First-principles data

triclinic C4H13N3NiO6V2 [P-1, No. 2] by r2SCAN+rVV10 -> N–H nearest-neighbor distance 1.02 angstrom, H–C nearest-neighbor distance 1.09 angstrom, V–O nearest-neighbor distance 1.62 angstrom, Ni–O nearest-neighbor distance 2.02 angstrom
tetragonal Co1 Si2 Ti2 [P4/mbm, No. 127] by r²SCAN (remark: metallic, and in good metals electrons carry most of the heat) -> bulk-to-shear modulus ratio 1.44, speed of sound (longitudinal) 8.13 km/s, S-wave velocity VS 4.88 km/s, average elastic wave velocity vm 5.40 km/s, Debye temperature θD 674 K, theoretical minimum κL 1.7 W/(m·K)